First-principles data

Task: estimate the r2SCAN+rVV10 and r2SCAN result for Sr5CaSe6 [C2/m].
Answer: dimensionless Fröhlich hole–phonon coupling constant 2.10, hole-polaron binding energy E_b 57 meV, polaron-renormalised hole mass 1.2 m₀ and effective longitudinal optical phonon frequency 27 meV